Calculated properties

Ba₂SmMgN₃ in C2/m by r²SCAN+rVV10 (remark: 4f moments left out) -> total magnetic moment 0.00 μB/formula unit